## MnNiHgO4 (Imma, No. 74)
PBE results
volume of the unit cell: 329.8 Å³
number of formula units Z: 4
volume per atom: 11.78 Å³

## La5Sb3 (P63/mcm, No. 193)
r2SCAN+rVV10 results
unit cell volume: 522.9 Å³
number of atoms in the cell: 16

## WSi2O6 (C2/c)
r2SCAN+U results
volume of the unit cell (36 atoms): 444.6 Å³

## LiNa3Se4 (Amm2, No. 38)
PBEsol results
cell volume: 439.8 Å³
number of formula units Z: 2

## Zr2HfCN2 (P3m1)
MACE-MPA-0 (machine-learned potential) results
unit cell volume (Z = 1): 73.67 Å³
volume per atom: 12.28 Å³

## LaAuSn2 (P4/nmm)
r2SCAN results
conventional cell volume (Z = 2): 211.2 Å³

## NiRhSc2 (P4/mmm, No. 123)
r2SCAN results
volume of the unit cell (4 atoms): 64.34 Å³

## AlAu3Mn (P21/m, No. 11)
r2SCAN results
unit-cell volume: 164.1 Å³
number of atoms in the cell: 10
volume per atom: 16.41 Å³